Formula, Symmetry, Method, Remark, Result
NiAs-type AlAs, -, HSE06, -, conventional cell volume 71.86 Å³; number of atoms in the cell 4
Hg3 Mg1 S2 Se2, Cm, LDA, -, volume of the conventional unit cell 413.0 Å³; number of atoms in the cell 16
Cd2ZnTe3, Cc, r²SCAN, -, cell volume (Z = 4) 788.4 Å³
Al4 Cu3, R3m, GGA-PBEsol, -, unit cell volume (hexagonal axes) 290.0 Å³; number of atoms in the cell 21
F1 N1 Th1, R-3m, GGA-PBEsol, -, unit cell volume (hexagonal axes) 276.0 Å³; number of atoms in the cell 18
Ni1 S4 W1, P2/c, HISS, -, volume of the conventional unit cell (Z = 2) 192.4 Å³
Mn3 Sn1, Fm-3m, r²SCAN, not the ground state, unit cell volume 260.2 Å³; number of formula units Z 4
Cr2 Mg1 O6 Si1, P-1, r2SCAN+U, -, unit cell volume 199.0 Å³; number of formula units Z 2